DFT results

compound; symmetry; theory; remark; result
TiV; #221; DFT (PBEsol); "not the ground state; doubtful"; "unit-cell volume (Z = 1) 29.24 Å³; volume per atom 14.62 Å³"
Y2MnCo3; #166; PET-OMat-S (machine-learned potential); -; unit-cell volume (hexagonal axes, 18 atoms) 279.4 Å³
CsCuPaTe4; #11; r2SCAN+rVV10; -; "unit-cell volume 461.2 Å³; number of atoms in the cell 14; volume per atom 32.94 Å³"
Al2CrO6; #160; DFT (r2SCAN); -; unit-cell volume (hexagonal axes, 54 atoms) 619.9 Å³
Hf2TaTiCr8; #115; DFT (PBEsol); -; unit-cell volume (Z = 1) 165.2 Å³
B2S2O9; C2; rVV10; -; "unit-cell volume (26 atoms) 281.5 Å³; volume per atom 10.83 Å³"
RbLi3I4; Pm-3m; DFT (PBEsol); -; "unit-cell volume 270.4 Å³; number of formula units Z 1"
RhNi7; #225; PET-OMat-S (machine-learned potential); -; "unit-cell volume 361.1 Å³; number of formula units Z 4"
MnCo5Ga4; #166; DFT (r2SCAN); -; unit-cell volume (hexagonal axes, Z = 3) 350.1 Å³
Rb2PdF2I2; #25; DFT (PBEsol); -; unit-cell volume (Z = 1) 212.5 Å³
La2ScAg; Fm-3m; DFT (PBE); -; unit-cell volume (16 atoms) 469.0 Å³
LaSc5O9; Cm; DFT (r2SCAN); -; "unit-cell volume 360.5 Å³; number of formula units Z 2"
LaMnFeIr2As12; P-1; PET-OMat-S (machine-learned potential); -; unit-cell volume (17 atoms) 308.4 Å³
BaAl2TiO6; #11; MACE-MPA-0 (machine-learned potential); -; "unit-cell volume (20 atoms) 282.5 Å³; volume per atom 14.12 Å³"
Li2CaSi; #194; DFT (r2SCAN); -; "unit-cell volume 175.8 Å³; number of atoms in the cell 8"
δ-CsPbI3; #62; RPBE; -; "unit-cell volume (Z = 4) 1095 Å³; volume per atom 54.75 Å³"
La2BiO2; #72; r2SCAN+rVV10; -; "unit-cell volume 939.2 Å³; number of formula units Z 8"
Y5AlSi6O21; #5; PBE0; -; unit-cell volume (Z = 2) 809.8 Å³
Ag2SiS3; #14; DFT (r2SCAN); -; "unit-cell volume (Z = 4) 514.3 Å³; volume per atom 21.43 Å³"
Ta2V4RhNi; Pm; PET-OMat-S (machine-learned potential); -; unit-cell volume (8 atoms) 115.5 Å³
LuScV2O8; I-4m2; r2SCAN+D3(BJ)-ATM; -; "unit-cell volume 292.0 Å³; number of atoms in the cell 24"
AgFeZr2F11; C2/m; PBE+U; -; unit-cell volume (Z = 2) 468.3 Å³
ordered Sn0.75Ge0.25WO4; #146; r2SCANh; -; unit-cell volume (hexagonal axes, 72 atoms) 1192 Å³
Pd5Hg; #123; PET-OMAD-S (machine-learned potential); -; "unit-cell volume 91.99 Å³; number of formula units Z 1"
Na3Eu3GeAs4; #186; PBE+U; -; "unit-cell volume 613.4 Å³; number of atoms in the cell 22; volume per atom 27.88 Å³"
Ni14RhZn; #38; DFT (r2SCAN); -; "unit-cell volume 349.4 Å³; number of formula units Z 2"
YScInN3; #107; DFT (PBEsol); -; "unit-cell volume (Z = 2) 153.0 Å³; volume per atom 12.75 Å³"
TiAlN2; #166; DFT (PBEsol); -; "unit-cell volume (hexagonal axes) 106.2 Å³; number of atoms in the cell 12; volume per atom 8.850 Å³"
MoWS4; P-6m2; r2SCAN+D3(BJ); -; unit-cell volume (6 atoms) 107.6 Å³
SnGeSe2; Pm; PET-OMat-S (machine-learned potential); -; unit-cell volume (4 atoms) 106.3 Å³
Ni2RhP; #63; DFT (r2SCAN); -; unit-cell volume (Z = 4) 184.2 Å³
NaSrAs3O9·3H2O; P-1; r2SCAN0; -; "unit-cell volume 555.7 Å³; number of formula units Z 2"